First-principles data

BaSnO2 (P2_1/c); r²SCAN; bulk over shear modulus: 2.06; longitudinal sound speed: 3.78 km/s; transverse sound speed: 2.05 km/s; mean sound speed: 2.29 km/s; Debye temperature: 252 K; minimum lattice thermal conductivity: 0.60 W/(m K)
TiCrB4 (Immm); r²SCAN (remark: metallic, and in good metals electrons carry most of the heat); bulk over shear modulus: 1.08; longitudinal sound speed: 10.6 km/s; transverse sound speed: 6.82 km/s; mean sound speed: 7.49 km/s; Debye temperature: 1108 K; minimum lattice thermal conductivity: 3.3 W/(m K)
Zr5FePb3 (P6_3/mcm); r²SCAN (remark: metallic, and in good metals electrons carry most of the heat); bulk over shear modulus: 1.72; longitudinal sound speed: 4.44 km/s; transverse sound speed: 2.54 km/s; mean sound speed: 2.82 km/s; Debye temperature: 300 K; minimum lattice thermal conductivity: 0.68 W/(m K)
Zr2Pd3Zn (P4mm); r²SCAN (remark: metallic, and in good metals electrons carry most of the heat); bulk over shear modulus: 3.17; longitudinal sound speed: 4.82 km/s; transverse sound speed: 2.27 km/s; mean sound speed: 2.56 km/s; Debye temperature: 295 K; minimum lattice thermal conductivity: 0.78 W/(m K)
Ti6IrTe2 (P-62m); r²SCAN (remark: metallic, and in good metals electrons carry most of the heat); bulk over shear modulus: 2.24; longitudinal sound speed: 5.33 km/s; transverse sound speed: 2.82 km/s; mean sound speed: 3.15 km/s; Debye temperature: 358 K; minimum lattice thermal conductivity: 0.89 W/(m K)
Sc4TiIn3 (I4/mmm); r²SCAN (remark: metallic, and in good metals electrons carry most of the heat); bulk over shear modulus: 2.07; longitudinal sound speed: 4.79 km/s; transverse sound speed: 2.60 km/s; mean sound speed: 2.90 km/s; Debye temperature: 308 K; minimum lattice thermal conductivity: 0.71 W/(m K)
Ba2SnGeSe5 (Cmc21); r2SCAN+rVV10 (remark: metallic, and in good metals electrons carry most of the heat); bulk over shear modulus: 2.14; longitudinal sound speed: 3.34 km/s; transverse sound speed: 1.79 km/s; mean sound speed: 2.00 km/s; Debye temperature: 193 K; minimum lattice thermal conductivity: 0.40 W/(m K)
FePd2Ag (P4/mmm); r²SCAN (remark: metallic, and in good metals electrons carry most of the heat); bulk over shear modulus: 2.96; longitudinal sound speed: 4.58 km/s; transverse sound speed: 2.21 km/s; mean sound speed: 2.48 km/s; Debye temperature: 299 K; minimum lattice thermal conductivity: 0.82 W/(m K)
BiZnIn2O6 (R3); r²SCAN; bulk over shear modulus: 2.86; longitudinal sound speed: 5.40 km/s; transverse sound speed: 2.64 km/s; mean sound speed: 2.96 km/s; Debye temperature: 377 K; minimum lattice thermal conductivity: 1.1 W/(m K)
BaGa3Ge (I4mm); r²SCAN (remark: metallic, and in good metals electrons carry most of the heat); bulk over shear modulus: 1.66; longitudinal sound speed: 3.98 km/s; transverse sound speed: 2.30 km/s; mean sound speed: 2.56 km/s; Debye temperature: 269 K; minimum lattice thermal conductivity: 0.60 W/(m K)
MnPd2Cu (Fm-3m); r²SCAN (remark: metallic, and in good metals electrons carry most of the heat); bulk over shear modulus: 2.99; longitudinal sound speed: 4.79 km/s; transverse sound speed: 2.30 km/s; mean sound speed: 2.59 km/s; Debye temperature: 320 K; minimum lattice thermal conductivity: 0.90 W/(m K)
ZrTi5 (C2/c); r²SCAN (remark: metallic, and in good metals electrons carry most of the heat); bulk over shear modulus: 1.81; longitudinal sound speed: 5.91 km/s; transverse sound speed: 3.33 km/s; mean sound speed: 3.71 km/s; Debye temperature: 420 K; minimum lattice thermal conductivity: 1.0 W/(m K)
FeAu2ScO6 (C2/c); r2SCAN+U; bulk over shear modulus: 3.18; longitudinal sound speed: 5.06 km/s; transverse sound speed: 2.38 km/s; mean sound speed: 2.68 km/s; Debye temperature: 346 K; minimum lattice thermal conductivity: 1.0 W/(m K)
SrZrRh (P4/nmm); r²SCAN (remark: metallic, and in good metals electrons carry most of the heat); bulk over shear modulus: 2.66; longitudinal sound speed: 3.48 km/s; transverse sound speed: 1.74 km/s; mean sound speed: 1.96 km/s; Debye temperature: 194 K; minimum lattice thermal conductivity: 0.43 W/(m K)
La12AlSi5 (Immm); r²SCAN (remark: metallic, and in good metals electrons carry most of the heat); bulk over shear modulus: 1.93; longitudinal sound speed: 3.61 km/s; transverse sound speed: 2.00 km/s; mean sound speed: 2.22 km/s; Debye temperature: 212 K; minimum lattice thermal conductivity: 0.43 W/(m K)
silver hexafluoroaluminate (Ag3AlF6) (C2/m); r²SCAN; bulk over shear modulus: 4.65; longitudinal sound speed: 3.91 km/s; transverse sound speed: 1.60 km/s; mean sound speed: 1.81 km/s; Debye temperature: 230 K; minimum lattice thermal conductivity: 0.72 W/(m K)